Simulation summary

Within DFT (r2SCAN), MgZn2Ge6As8 in P4_332, no. 212 is found to have a conventional cell volume of 1586 Å³ and a number of atoms in the cell of 68.
Y4As2S3 in P-6m2, no. 187 was studied in SevenNet-l3i5 (machine-learned potential), where its cell volume V (9 atoms) equals 231.6 Å³.
Within DFT-PBEsol, the Tl-Bi compound TlBi in P4/mmm, no. 123 is found to have a cell volume (Z = 1) of 59.57 Å³.
Within MACE-MPA-0 (machine-learned potential), cadmium palladium oxide (CdPdO2) in Pmna, no. 53 is found to have a cell volume of 116.3 Å³, a number of atoms in the cell of 8 and a volume per atom of 14.54 Å³.
InAl5P2Bi4 in P1, no. 1 was studied in DFT-PBEsol, where its cell volume V (12 atoms) equals 341.9 Å³.
the Sc-Ru-Zn compound Sc2RuZn3 in R-3m, no. 166 was studied in r2SCAN+rVV10, where its conventional cell volume (hexagonal axes) equals 288.2 Å³, its number of atoms in the cell equals 18 and its volume per atom equals 16.01 Å³.
Within DFT (r2SCAN), the Sc-Cu-Be compound Sc2CuBe3 in R-3m, no. 166 is found to have a conventional cell volume (hexagonal axes, Z = 3) of 239.0 Å³.
scandium titanium nitride (Sc2TiN3) in Immm, no. 71 was studied in PET-OMAD-S (machine-learned potential), where its unit cell volume equals 124.8 Å³, its number of formula units Z equals 2 and its volume per atom equals 10.40 Å³.
Within PET-OMAD-S (machine-learned potential), Pd2ZrPb3 in Fmm2 is found to have a cell volume V (Z = 4) of 520.1 Å³.
Within PET-MAD-S 1.6 (machine-learned potential), TiMoN in P4/nmm is found to have a unit cell volume (Z = 2) of 70.44 Å³.
Within DFT-PBEsol, Ga2AsSb in R3m, no. 160 is found to have a volume of the conventional unit cell (hexagonal axes) of 614.5 Å³ and a number of formula units Z of 6.
Within DFT-PBEsol, Ta4Ni in I4/m is found to have a unit cell volume of 163.6 Å³ and a number of formula units Z of 2.
barium platinum telluride (Ba2PtTe) in Fm-3m, no. 225 was studied in r2SCAN+rVV10, where its conventional cell volume equals 519.8 Å³, its number of formula units Z equals 4 and its volume per atom equals 32.49 Å³.
TiMoCN in R3m, no. 160 was studied in DFT (r2SCAN), where its volume of the conventional unit cell (hexagonal axes) equals 120.4 Å³, its number of atoms in the cell equals 12 and its volume per atom equals 10.04 Å³.
Be2GePbP4 in I-4 was studied in DFT-PBEsol, where its cell volume V (Z = 2) equals 301.0 Å³.
the Pt-Au compound PtAu in P-3m1, no. 164 was studied in DFT-PBEsol, where its cell volume (Z = 2) equals 64.05 Å³.
Within LAK, the Ta-Au compound TaAu4 in I4/m, no. 87 is found to have a volume of the conventional unit cell (Z = 2) of 184.1 Å³.
the Ti-W-Pd compound Ti2WPd in Immm, no. 71 was studied in DFT-PBEsol, where its cell volume V (Z = 2) equals 121.1 Å³.
Within DFT (r2SCAN), indium orthovanadate in P-1, no. 2 is found to have a volume of the conventional unit cell of 133.9 Å³, a number of atoms in the cell of 12 and a volume per atom of 11.16 Å³.
the Cu-Ga-Al compound CuGaAl in F-43m, no. 216 was studied in DFT-PBEsol, where its unit-cell volume (Z = 4) equals 188.4 Å³ and its volume per atom equals 15.70 Å³.
Ge3SnTi2O9 in P4/mmm was studied in MACE-MPA-0 (machine-learned potential), where its unit-cell volume (15 atoms) equals 184.1 Å³ and its volume per atom equals 12.28 Å³.
Within r2SCANh, C15 PrPt2 is found to have a cell volume of 469.4 Å³ and a number of formula units Z of 8.
In3WO6 in R-3 was studied in DFT (r2SCAN), where its unit cell volume (hexagonal axes) equals 1046 Å³, its number of formula units Z equals 6 and its volume per atom equals 17.43 Å³.
Within MACE-MPA-0 (machine-learned potential), zirconium tungsten nitride (ZrWN2) in R-3m, no. 166 is found to have a conventional cell volume (hexagonal axes, 12 atoms) of 133.9 Å³ and a volume per atom of 11.16 Å³.